Zr2WSi6 (space group C222), on the lattice of Ta2WSi6 by rVV10 → density of states within about 0.2 eV of the Fermi energy 0.225 states/eV per atom
Ti2MnPt (space group P4/mmm) by DFT (r2SCAN) → G 75.5 GPa, modulus of elasticity 202 GPa, ν 0.34, D_calc 10.1 g cm⁻³, bulk modulus (K) 204 GPa, universal anisotropy 0.03
K₂MgPuO₆ (space group Fm-3m) by r2SCAN shifted to the HSE06 gap + SOC → direct absorption coefficient at 589 nm 9.8 per μm, ideal solar conversion efficiency of a 0.5 micron thick PV cell without phonon-assisted absorption 23.2 %
Fm-3m Al(111) on R-3m Ti5Al2C3(0001) by r2SCAN+rVV10 → work of separation 3.62 J/m², minimum distance across the interface d_min 2.64 Å, contact potential V_c -0.71 eV